First-principles data

Calculations on yttrium manganese cobalt boride (YMnCo$_{3}$B) (P6/mmm, no. 191) with r2SCAN + SOC yield a m$_{orb}$(Co) for M ∥ c of 0.069 μ_B and a Co orbital moment for magnetization along the a axis of 0.063 μ_B.
With r2SCAN + SOC, we obtain for Ti$_{2}$VPt intermetallic (P4/mmm, no. 123) a m$_{orb}$(Ti) for M ∥ c of 0.004 μ_B, a m$_{orb}$(V) for M ∥ c of -0.008 μ_B, an orbital magnetic moment of titanium with spins along [1 −1 0] of 0.002 μ_B and an orbital magnetic moment of vanadium with spins along [1 −1 0] of -0.014 μ_B.